DFT results

DFT-r2SCAN gives Au₂LaGe in P6₃/mmc, hexagonal an average QTAIM atomic volume of La of 21.2 Å3, an average QTAIM atomic volume of Au of 24.1 Å3 and an average QTAIM atomic volume of Ge of 21.1 Å3.
DFT-r2SCAN gives Zn₉AgRh₂ in P4/mmm, tetragonal an average QTAIM atomic volume of Rh of 17.5 Å3, an average QTAIM atomic volume of Ag of 17.5 Å3 and an average QTAIM atomic volume of Zn of 12.7 Å3.
DFT-r2SCAN predicts that Cu₈Ba₈O₁₉ in P1, triclinic has an average QTAIM atomic volume of Ba of 23.5 Å3, an average QTAIM atomic volume of Cu of 10.1 Å3 and an average QTAIM atomic volume of O of 13.0 Å3.
r²SCAN+rVV10 predicts that SiHTe in C2/m has an average QTAIM atomic volume of Si of 14.8 Å3, an average QTAIM atomic volume of H of 13.5 Å3 and an average QTAIM atomic volume of Te of 48.5 Å3.
r²SCAN+rVV10 gives CuErSrTe₃ in Cmcm, orthorhombic an average QTAIM atomic volume of Sr of 20.3 Å3, an average QTAIM atomic volume of Er of 16.4 Å3, an average QTAIM atomic volume of Cu of 16.0 Å3 and an average QTAIM atomic volume of Te of 40.3 Å3.
DFT-r2SCAN gives Al₇Au₂Y₃ in Cmmm, orthorhombic an average QTAIM atomic volume of Y of 16.6 Å3, an average QTAIM atomic volume of Au of 37.2 Å3 and an average QTAIM atomic volume of Al of 16.0 Å3.
DFT-r2SCAN gives Ti8Cu3Zn in P4/mmm an average QTAIM atomic volume of Ti of 13.3 Å3, an average QTAIM atomic volume of Cu of 18.2 Å3 and an average QTAIM atomic volume of Zn of 19.2 Å3.
DFT-r2SCAN predicts that Zn₇Ir₅Sr in Imm2, orthorhombic has an average QTAIM atomic volume of Sr of 16.3 Å3, an average QTAIM atomic volume of Ir of 20.0 Å3 and an average QTAIM atomic volume of Zn of 13.0 Å3.
DFT-r2SCAN gives Ca3USc2P6 in C2/m an average QTAIM atomic volume of Ca of 13.6 Å3, an average QTAIM atomic volume of U of 18.8 Å3, an average QTAIM atomic volume of Sc of 11.0 Å3 and an average QTAIM atomic volume of P of 30.4 Å3.
r²SCAN+rVV10 predicts that Sc₂La₂Sb₂P in I4/mmm, tetragonal has an average QTAIM atomic volume of La of 27.1 Å3, an average QTAIM atomic volume of Sc of 12.0 Å3, an average QTAIM atomic volume of Sb of 44.9 Å3 and an average QTAIM atomic volume of P of 25.0 Å3.
DFT-r2SCAN gives Bi₂RuHf₆ in P6̄2m, hexagonal an average QTAIM atomic volume of Hf of 18.1 Å3, an average QTAIM atomic volume of Ru of 25.7 Å3 and an average QTAIM atomic volume of Bi of 30.9 Å3.
DFT-r2SCAN gives GaCu₂Sr in Pmmn, orthorhombic an average QTAIM atomic volume of Sr of 21.2 Å3, an average QTAIM atomic volume of Cu of 18.9 Å3 and an average QTAIM atomic volume of Ga of 23.5 Å3.
r²SCAN+rVV10 gives Fr5InCl6 in C2/m an average QTAIM atomic volume of Fr of 44.6 Å3, an average QTAIM atomic volume of In of 34.3 Å3 and an average QTAIM atomic volume of Cl of 38.3 Å3.
r²SCAN+U predicts that Co₃P₄O₁₆ in P2₁/c, monoclinic has an average QTAIM atomic volume of Co of 8.0 Å3, an average QTAIM atomic volume of P of 2.8 Å3 and an average QTAIM atomic volume of O of 15.4 Å3.
DFT-r2SCAN predicts that GaIr₄Sc₂Si₃ in P4̄m2, tetragonal has an average QTAIM atomic volume of Sc of 11.3 Å3, an average QTAIM atomic volume of Ir of 24.0 Å3, an average QTAIM atomic volume of Ga of 12.1 Å3 and an average QTAIM atomic volume of Si of 9.9 Å3.
r²SCAN+U gives CrBiGeO₅ in P1̄, triclinic an average QTAIM atomic volume of Bi of 17.6 Å3, an average QTAIM atomic volume of Cr of 7.7 Å3, an average QTAIM atomic volume of Ge of 7.7 Å3 and an average QTAIM atomic volume of O of 12.8 Å3.
DFT-r2SCAN gives NiMgSc₄ in F4̄3m, cubic an average QTAIM atomic volume of Sc of 17.0 Å3, an average QTAIM atomic volume of Mg of 24.5 Å3 and an average QTAIM atomic volume of Ni of 32.2 Å3.
DFT-r2SCAN gives NpNa₂RbO₅ in Immm, orthorhombic an average QTAIM atomic volume of Rb of 25.9 Å3, an average QTAIM atomic volume of Na of 9.1 Å3, an average QTAIM atomic volume of Np of 13.0 Å3 and an average QTAIM atomic volume of O of 17.2 Å3.
r²SCAN+rVV10 predicts that NbOICl₂ in C2, monoclinic has an average QTAIM atomic volume of Nb of 11.0 Å3, an average QTAIM atomic volume of O of 14.8 Å3, an average QTAIM atomic volume of I of 43.1 Å3 and an average QTAIM atomic volume of Cl of 29.8 Å3.
DFT-r2SCAN predicts that Y2AgAu3 in P4mm has an average QTAIM atomic volume of Y of 14.5 Å3, an average QTAIM atomic volume of Ag of 21.7 Å3 and an average QTAIM atomic volume of Au of 25.1 Å3.
DFT-r2SCAN predicts that Zn₃PtSr₄ in Pmm2, orthorhombic has an average QTAIM atomic volume of Sr of 23.6 Å3, an average QTAIM atomic volume of Pt of 39.7 Å3 and an average QTAIM atomic volume of Zn of 35.0 Å3.
r²SCAN+rVV10 gives Ba7InBi2O2 in I4/mmm an average QTAIM atomic volume of Ba of 29.9 Å3, an average QTAIM atomic volume of In of 56.9 Å3, an average QTAIM atomic volume of Bi of 61.7 Å3 and an average QTAIM atomic volume of O of 17.0 Å3.
DFT-r2SCAN predicts that PtSbS in P2₁3, cubic has an average QTAIM atomic volume of Pt of 20.6 Å3, an average QTAIM atomic volume of Sb of 20.3 Å3 and an average QTAIM atomic volume of S of 20.0 Å3.
DFT-r2SCAN gives SrTiAs₂O₈ in P3̄, trigonal an average QTAIM atomic volume of Sr of 17.7 Å3, an average QTAIM atomic volume of Ti of 6.7 Å3, an average QTAIM atomic volume of As of 7.7 Å3 and an average QTAIM atomic volume of O of 15.3 Å3.